Within r²SCAN, TiVIn2 in P4/mmm is found to have a Néel temperature TN of 1330 K, a molecular-field ordering temperature of 2060 K, a Weiss temperature of -1860 K and a magnon band width of 504 meV.
Within PBEsol, with HSE06's band energies, ilmenite LiNbO3 is found to have an acoustic-phonon share of the inverse hole mobility 1/μh (nearest 5%) of 5 %, a τm (holes) of 10 fs, a μp ∥ c (uniaxial crystal) of 6 cm2/V·s, a hole mobility along the highest-mobility axis (full matrix elements) of 10 cm2/V·s, an absolute value of the Seebeck coefficient S at p = 10¹⁸ cm⁻³ (p-type, same model) of 690 uV/K and a valence-band DOS mass m*_DOS based on HSE06 band energies of 7.36 m0.